Simulation summary

substitutional Ge on the Ga site at the Pd(001)/GaN(0001) interface, 1.42×10¹⁴ cm⁻² by r2SCAN (remark: a lone dopant may differ; an idealized interface; this method failed its lab check on Si and Ge) → E(Ga site, bulk GaN) − E(main interface site) 1.60 eV, ΔE vs. main interface site (replacing Ga, GaN atomic layer 5) 0.80 eV, energy on the Ga site in the third GaN atomic layer relative to the main interface site 0.32 eV, energy on the Ga site in the first atomic layer of GaN relative to the main interface site 0.00 eV
(010)-oriented NiSi contact on (001)-oriented silicon, with tin substituted for silicon at the interface, 1.69×10¹⁴ cm⁻² by HSE06 (remark: an idealized interface; the same calculation in r2SCAN failed its lab check) → ΔE vs. main interface site (Si site, Si interior) 0.45 eV, ΔE (substituting for Si in Si atomic layer 3, relative to the main interface site) 0.34 eV, energy on the substitutional site in the first atomic layer of Si relative to the main interface site 0.00 eV, E(Si site, bulk NiSi) − E(main interface site) 0.81 eV
interstitial Li at the GaAs/Ge(110) interface, 1.46×10¹⁴ cm⁻² by r2SCAN → interstitial energy in the germanium interior with respect to the main interface site 0.02 eV, ΔE (interface interstitial minus main interface site) 0.00 eV, interstitial energy in the GaAs interior with respect to the main interface site 0.08 eV
tellurium substituted for germanium or silicon at the interface of Si0.5Ge0.5 grown on Si(111), 1.95×10¹⁴ cm⁻² by HSE06 (remark: the alloy is an ordered stand-in) → ΔE vs. main interface site (Si site, Si interior) 0.05 eV, dopant energy on the Si lattice site in the second Si atomic layer from the interface, relative to the primary interface site 0.00 eV, E(Ge site, bulk Si0.5Ge0.5) − E(main interface site) 0.12 eV
InAs/GaSb(001) heterojunction with an interfacial Cu interstitial, 1.33×10¹⁴ cm⁻² by r2SCAN → interstitial energy in the GaSb interior with respect to the main interface site 0.12 eV, ΔE (interface interstitial minus main interface site) 0.00 eV, interstitial energy in the InAs interior with respect to the main interface site -0.01 eV
(0001)-oriented Er3Si5 contact on (111)-oriented silicon, with arsenic substituted for silicon at the interface, 1.3×10¹⁴ cm⁻² by HSE06 (remark: a lone dopant may differ; an idealized interface; the same calculation in r2SCAN failed its lab check) → ΔE vs. main interface site (Si site, Si interior) 0.88 eV, ΔE (substituting for Si in Si atomic layer 3, relative to the main interface site) 0.76 eV, dopant energy on the Si lattice site in the second Er3Si5 atomic layer from the interface, relative to the primary interface site 0.00 eV, E(Si site, bulk Er3Si5) − E(main interface site) -0.52 eV
molybdenum substitution for nickel at the type B interface between NiSi2(111) and Si(111), 1.95×10¹⁴ cm⁻² by HSE06 (remark: another sort of site lies lower; a nearly equal site gives another shift; a lone dopant may differ; an idealized interface; the same calculation in r2SCAN failed its lab check) → dopant energy on the Ni lattice site in the second NiSi2 atomic layer from the interface, relative to the primary interface site -0.01 eV, energy on the Si site in the third NiSi2 atomic layer relative to the main interface site -0.85 eV, E(Ni site, bulk NiSi2) − E(main interface site) -0.87 eV
Cl interstitial at the ScSi(010)/Si(001) interface, 1.69×10¹⁴ cm⁻² by r2SCAN (remark: another sort of site lies lower; a lone dopant may differ; an idealized interface; this method failed its lab check) → interstitial energy in the silicon interior with respect to the main interface site 1.79 eV, ΔE (interface interstitial minus main interface site) 0.00 eV, interstitial energy in the ScSi interior with respect to the main interface site 0.12 eV, E(Si site, bulk ScSi) − E(main interface site) -0.87 eV